| compound | symmetry | case | functional | theoretical electronic band gap [eV] |
|---|---|---|---|---|
| triclinic CaCl<sub>4</sub> | P-1, No. 2 | at the lattice parameters of SrCl<sub>4</sub> | DD-PBE0 | 5.38 |
| orthorhombic Cr(Se<sub>2</sub>O<sub>5</sub>)(HSeO<sub>3</sub>) | Pnma, No. 62 | - | HSE | 4.64 |
| PtCl3I | C2/m, #12 | +2.4% biaxial strain parallel to (001), zero out-of-plane strain | r²SCAN+D3(BJ) | 0.60 |
| tetragonal CsRb<sub>2</sub>Mg<sub>2</sub>Cl<sub>7</sub> | I4/mmm, No. 139 | - | HSE | 6.09 |
| tetragonal Hf<sub>2</sub>Si | I4/mcm, No. 140 | (100) surface, t<sub>film</sub> = 9.8 Å | HSE | 0.00 |
| monoclinic Na<sub>2</sub>CdSiO<sub>4</sub> | Pc, No. 7 | - | r²SCAN | 3.06 |
| orthorhombic TiHf<sub>2</sub>NbO<sub>8</sub> | C222, No. 21 | - | HSE | 1.56 |
| TiO2 | - | (001) film, about 7 Å thick | HSE | 3.09 |
| KSrPuBr6 | P-31c | - | r²SCAN+U | 2.01 |
| hexagonal CsNaTe | P-6m2, No. 187 | - | r²SCAN+D3(BJ) | 2.17 |
| tetragonal HfGeS | P4/nmm, No. 129 | - | r²SCAN+SOC | 0.00 |
| V<sub>x</sub>Mn<sub>1−x</sub>O<sub>2</sub> (x = 0.25) | Pnma, No. 62 | random alloy | HSE | 2.03 |